First-principles data

crystal & symmetry & theory & result \\
\hline
MgTcC2 & P63/mmc & r²SCAN & volume of the conventional unit cell 82.80 Å³; number of formula units Z 2 \\
Ta4TeS7 & R3m, no. 160 & r2SCAN+rVV10 & volume of the conventional unit cell (hexagonal axes) 758.4 Å³; number of formula units Z 3; volume per atom 21.07 Å³ \\
TiAu3In2 & P4/mmm & MACE-MPA-0 (machine-learned potential) & volume of the conventional unit cell (6 atoms) 117.5 Å³; volume per atom 19.58 Å³ \\
magnesium tin oxide MgSnO2 & Pm, no. 6 & rev-vdW-DF2 & volume of the conventional unit cell (4 atoms) 61.73 Å³; volume per atom 15.43 Å³ \\
yttrium hafnium nitride YHf3N4 & C2/m, no. 12 & r²SCAN & volume of the conventional unit cell (16 atoms) 195.2 Å³ \\
mercury zinc chloride Hg2ZnCl4 & Pnma, no. 62 & r2SCAN+rVV10 & volume of the conventional unit cell (28 atoms) 797.7 Å³ \\
CaCrMnO4 & Pmn21 & PBE+U & volume of the conventional unit cell 348.3 Å³; number of formula units Z 4; volume per atom 12.44 Å³ \\
magnesium nickel iron oxide MgNiFe4O8 & R3m, no. 160 & r²SCAN & volume of the conventional unit cell (hexagonal axes, 42 atoms) 447.7 Å³ \\
W2CuPt & Pmm2 & EAM (force field) & volume of the conventional unit cell (4 atoms) 62.26 Å³ \\
In5P2As3 & R3m, no. 160 & PBE & volume of the conventional unit cell (hexagonal axes) 849.9 Å³; number of formula units Z 3 \\
α-zirconium diiodide & - & r2SCAN+rVV10 & volume of the conventional unit cell 385.9 Å³; number of atoms in the cell 12 \\
vanadium(III) oxychloride (VOCl) & Pmmn, no. 59 & rev-vdW-DF2 & volume of the conventional unit cell (6 atoms) 97.10 Å³ \\